Computed values

Sc2PTe2 (R-3m) was studied in r²SCAN+rVV10, where its lattice strain on going from bulk to free-standing monolayer equals -0.6 %, its basal spacing of the crystal equals 10.10 Å and its shortest interatomic distance between layers equals 3.95 Å.
Within r²SCAN+rVV10, HfNb2Te2 (I4/mmm) is found to have a lattice strain on going from bulk to free-standing monolayer of 0.0 %, a basal spacing of the crystal of 9.16 Å and a shortest interatomic distance between layers of 4.00 Å.